Computed values

At the r²SCAN+U+rVV10 level, Cl5FeMgTl (C2/c, #15) shows an energy separation to the next valence band of the same spin of 0.00 eV.